First-principles data

the Be-Ti compound BeTi [R-3m] was studied in r²SCAN, where its cell volume V (hexagonal axes) equals 75.40 Å³ and its number of formula units Z equals 3. Within SevenNet-0 (machine-learned potential), the Sc-Ag-Pb compound Sc<sub>4</sub>AgPb [P-6m2] is found to have a cell volume (Z = 1) of 138.0 Å³ and a volume per atom of 22.99 Å³. Within GGA-PBEsol, the indium gallium arsenide InGa<sub>4</sub>As<sub>5</sub> [Imm2] is found to have a unit-cell volume of 473.6 Å³ and a number of formula units Z of 2. the Zn-Au-Sn compound ZnAu<sub>2</sub>Sn [Fm-3m] was studied in HSE06, where its unit-cell volume (16 atoms) equals 304.3 Å³ and its volume per atom equals 19.02 Å³. ordered Hf<sub>0.125</sub>Zr<sub>0.875</sub>Si [Cm] was studied in r²SCAN, where its unit cell volume (32 atoms) equals 561.9 Å³. LaSI [R-3m] was studied in optB88-vdW, where its cell volume (hexagonal axes) equals 639.2 Å³, its number of atoms in the cell equals 18 and its volume per atom equals 35.51 Å³. AgBiSiSe<sub>4</sub> [I-4] was studied in r²SCAN, where its volume of the conventional unit cell (Z = 2) equals 390.1 Å³. Within r²SCAN, CsTi<sub>2</sub>Po<sub>2</sub>O [P4/mmm] is found to have a unit cell volume (Z = 1) of 163.1 Å³ and a volume per atom of 27.18 Å³. Within r²SCAN+D4, H<sub>2</sub>SeO<sub>4</sub> [P2<sub>1</sub>2<sub>1</sub>2<sub>1</sub>] is found to have a unit cell volume of 309.1 Å³, a number of atoms in the cell of 28 and a volume per atom of 11.04 Å³. Within LDA, the Au-Cu compound Au<sub>3</sub>Cu [Pm-3m] is found to have a cell volume V of 61.34 Å³ and a number of formula units Z of 1. the strontium hafnium tin oxide Sr<sub>2</sub>HfSnO<sub>6</sub> [P4/mcc] was studied in GGA-PBEsol, where its unit cell volume equals 267.0 Å³ and its number of formula units Z equals 2. Within PET-OMat-S (machine-learned potential), L12 Pt<sub>3</sub>Ga is found to have a conventional cell volume (Z = 1) of 61.15 Å³. the Ru-Co-Al compound RuCoAl<sub>2</sub> [P4/mmm] was studied in MACE-MPA-0 (machine-learned potential), where its unit cell volume equals 50.64 Å³ and its number of formula units Z equals 1. Within r²SCAN, the Zr-Be compound ZrBe [Cmcm] is found to have a volume of the conventional unit cell of 130.0 Å³ and a number of formula units Z of 4. Within GGA-PBEsol, the indium gallium phosphide InGa<sub>2</sub>P<sub>3</sub> [Imm2] is found to have a volume of the unit cell (12 atoms) of 260.6 Å³. the titanium platinum sulfide TiPt<sub>2</sub>S<sub>6</sub> [C2/m] was studied in rVV10, where its unit cell volume (Z = 2) equals 365.3 Å³. Within r²SCAN, the aluminum indium nitride AlInN<sub>2</sub> [R-3m] is found to have a cell volume (hexagonal axes) of 125.3 Å³ and a number of formula units Z of 3. Hf<sub>2</sub>ZrVZn<sub>2</sub>Ga<sub>2</sub> [C222] was studied in HISS, where its volume of the conventional unit cell equals 272.5 Å³, its number of atoms in the cell equals 16 and its volume per atom equals 17.03 Å³. Within r²SCAN+rVV10, the cesium yttrium mercury selenide CsYHgSe<sub>3</sub> [Cmcm] is found to have a conventional cell volume (Z = 4) of 740.9 Å³. Ge<sub>4</sub>S<sub>5</sub>TeSe<sub>2</sub> [Cm] was studied in r²SCAN, where its unit-cell volume equals 520.3 Å³ and its number of formula units Z equals 2. Within r²SCAN, the Ag-Pt-Zn compound Ag<sub>3</sub>Pt<sub>4</sub>Zn [I4/mmm] is found to have a conventional cell volume (Z = 2) of 250.9 Å³ and a volume per atom of 15.68 Å³. cubic CsPbCl3 [Pm-3m] was studied in PET-MAD-S 1.6+D3(BJ) (machine-learned potential), where its volume of the conventional unit cell equals 179.7 Å³ and its number of formula units Z equals 1. Sc2GeSe [I41/amd] was studied in r²SCAN+rVV10, where its cell volume equals 329.1 Å³, its number of formula units Z equals 4 and its volume per atom equals 20.57 Å³. Within GGA-PBE, the yttrium aluminum oxide YAlO<sub>3</sub> [R32] is found to have a volume of the unit cell (hexagonal axes, Z = 6) of 349.3 Å³. Within GGA-PBEsol, the bismuth indium gallium oxide Bi<sub>2</sub>InGaO<sub>6</sub> [P-6m2] is found to have a unit cell volume of 143.9 Å³, a number of formula units Z of 1 and a volume per atom of 14.39 Å³. Within HSE06, Ag<sub>2</sub>B<sub>2</sub>Te<sub>2</sub>SSe [C2] is found to have a volume of the unit cell of 329.5 Å³, a number of formula units Z of 2 and a volume per atom of 20.60 Å³. Within vdW-DF2, Ti2RhSi2 [C2/m] is found to have a volume of the conventional unit cell of 315.5 Å³, a number of atoms in the cell of 20 and a volume per atom of 15.78 Å³. SrZnSb2 [P4/nmm] was studied in r²SCAN, where its volume of the unit cell equals 224.0 Å³, its number of formula units Z equals 2 and its volume per atom equals 28.00 Å³. Within PET-OMat-S (machine-learned potential), Ti4Mo3 [C2/m] is found to have a unit cell volume (Z = 2) of 226.6 Å³. CaMo2O4 [I-4m2] was studied in r²SCAN, where its unit-cell volume equals 326.5 Å³ and its number of formula units Z equals 4. Within r²SCAN+D4, C8H6F4 [P-1] is found to have a volume of the conventional unit cell (18 atoms) of 167.0 Å³. Within PBE0, hP12-WB2 [P63/mmc] is found to have a unit-cell volume (Z = 4) of 108.7 Å³.